{"compound": "Ba2InGe", "space_group": "Amm2", "method": "r2SCAN", "minimum In–Ge interatomic distance [Å]": 2.84, "minimum Ba–Ge interatomic distance [Å]": 3.54, "minimum Ba–In interatomic distance [Å]": 3.58}
{"compound": "Zn4TeSe3", "space_group": "R3m", "method": "r2SCAN+rVV10", "vibrational Helmholtz energy A_vib at 50 K [meV per atom]": 27, "vibrational Helmholtz energy A_vib at 100 K [meV per atom]": 22, "vibrational Helmholtz energy A_vib at 200 K [meV per atom]": -1, "vibrational Helmholtz energy A_vib at 298 K [meV per atom]": -34, "vibrational Helmholtz energy A_vib at 600 K [meV per atom]": -180, "vibrational Helmholtz energy A_vib at 1000 K [meV per atom]": -433}
{"compound": "Bi4SeS5", "space_group": "C2/m", "system": "hole transport", "method": "HSE06+SOC", "thermopower S with 1e+18 carriers/cm³ at 600 K [uV/K]": -191, "thermopower S with 1e+19 carriers/cm³ at 600 K [uV/K]": 421, "thermopower S with 1e+20 carriers/cm³ at 600 K [uV/K]": 323, "thermopower S with 1e+21 carriers/cm³ at 600 K [uV/K]": 154}
{"compound": "Ba2Ca2Au4As3P", "space_group": "Cm", "method": "PET-MAD-S 1.6 (machine-learned potential)", "lowest zone-center optical phonon frequency (negative if imaginary) [cm^-1]": 44.00}
{"compound": "MgZnSnSe4", "space_group": "I-4", "method": "r2SCAN+rVV10", "absolute value of eQV_zz/h at the zinc nucleus [MHz]": 1.88, "highest NQR transition frequency for Zn [MHz]": 0.563, "Sn-site Vzz [×10²¹ V/m²]": -0.59, "electric field gradient asymmetry η at the tin nucleus": 0.00, "Se-site Vzz [×10²¹ V/m²]": 28.2, "electric field gradient asymmetry η at the selenium nucleus": 0.51}
{"compound": "Tl3Ge2Cl7", "space_group": "I4/mmm", "method": "r2SCAN+rVV10", "effective mass of electrons [m_0]": 0.29}
{"compound": "largely disordered AlBe on amorphous HfO2", "method": "r2SCAN", "remark": "a learned potential made the glass", "vacuum WF of the gate electrode with the dielectric removed [eV]": 4.180, "work of separation W_sep without relaxation [J m-2]": 2.473}
{"compound": "Ta3SnO8", "space_group": "P2", "method": "PBEsol", "remark": "doubtful: two programs disagree under PBEsol", "193 nm extinction coefficient": 1.628}
{"compound": "PbTiAs2O8", "space_group": "P-3", "system": "on the lattice of BaTiAs2O8", "method": "DD-RSH-CAM", "calculated Eg [eV]": 5.79}
{"compound": "V2MoZrN4", "space_group": "P-6m2", "method": "PBEsol", "bulk modulus B0 [GPa]": 315}
{"compound": "HgCdSTe", "space_group": "R3m", "method": "optB88-vdW", "atomic volume [Å³/atom]": 31.8}
{"compound": "rhombohedral BiAlO3", "space_group": "R3c", "method": "PBEsol", "low-frequency dielectric constant": 54.0, "observed": "static permittivity = 94.2 (rhombohedral, ceramic, 298 K)"}
{"compound": "Cd3BeS2Te2", "space_group": "P3m1", "system": "at 6 GPa", "method": "PET-MAD-S 1.6 (machine-learned potential)", "lowest zone-center optical phonon frequency (negative if imaginary) [cm^-1]": 11.25}
{"compound": "NaCd2GaO4", "space_group": "I-42m", "method": "PBEsol", "effective mass of electrons [m_0]": 0.19}
{"compound": "ferroelectric LiNbO3", "space_group": "R3c", "system": "+2.4% uniaxial strain along [0001], other dimensions held", "method": "GW (G0W0 from HSE06)", "calculated minimum vertical band gap [eV]": 5.639, "observed": "unstrained LiNbO3 (R3c): smallest direct gap = 4.0 eV (single crystal, 298 K, direct transition)"}
{"compound": "Cs3ClBr2", "space_group": "P-3m1", "method": "PBEsol", "lowest zone-center optical phonon frequency (negative if imaginary) [cm^-1]": 38.02, "⟨ε∞⟩": 2.608, "zero-frequency electronic refractive index (directional average)": 1.615, "optical birefringence (extraordinary minus ordinary)": 0.000}
{"compound": "Pt2Ga3Ge", "space_group": "Pnma", "method": "r2SCAN", "ωp,mid/ωp,max (principal values)": 0.95, "flat-surface absorptance averaged over the solar spectrum [%]": 28, "light transmittance τv of a layer of thickness 10 nm under daylight illumination [%]": 38, "−ε1/ε2 at 800 nm": 1.53, "800 nm reflectivity [%]": 81, "ΔR between polarizations at 800 nm [points]": 1}
{"compound": "YCoIn5", "space_group": "P4/mmm", "method": "r2SCAN", "enthalpy of formation [eV/atom]": -0.31}
{"compound": "Cs3Cu2MnBr8", "space_group": "P-3m1", "method": "r2SCAN+U+rVV10", "copper site moment [Bohr magnetons]": -0.26, "manganese site moment [Bohr magnetons]": 4.47}
{"compound": "Y4SnC2Bi", "space_group": "P-6m2", "method": "r2SCAN", "average Y Bader charge [e]": 1.72, "average Sn Bader charge [e]": -1.19, "average C Bader charge [e]": -2.33, "average Bi Bader charge [e]": -1.05}
{"compound": "Ta9RhSb2", "space_group": "P-3c1", "method": "r2SCAN+rVV10", "shear elastic modulus [GPa]": 99, "elastic modulus (E) [GPa]": 258}
{"compound": "Y3Cu3Ga8", "space_group": "Immm", "method": "r2SCAN", "interband ε2 at 0.5 eV": 60, "interband ε2 at 0.75 eV": 38, "interband ε2 at 1 eV": 38, "interband ε2 at 1.25 eV": 40, "interband ε2 at 1.5 eV": 31, "interband ε2 at 2 eV": 28}
{"compound": "CaBi2HfO6", "space_group": "R3", "system": "Sn incorporated on the Bi sublattice, site 3a at 0 0 0.71, in the growth that favours it most", "method": "r2SCAN with HSE06 band edges", "E_f(q = 0, EF = E_VBM) [eV]": 2.16, "E_f(q = -1, EF = E_VBM) [eV]": 3.90}
{"compound": "MgPd6P", "space_group": "R-3", "method": "r2SCAN", "average interband contribution to Im(ε) in the 800–2500 nm range": 23}